First-principles data

1. Sc4InN5 in Immm: SevenNet-0 (machine-learned potential) cell volume V 235.2 Å³, number of formula units Z 2
2. Rb in Im-3m: vdW-DF cell volume V (2 atoms) 151.1 Å³, volume per atom 75.54 Å³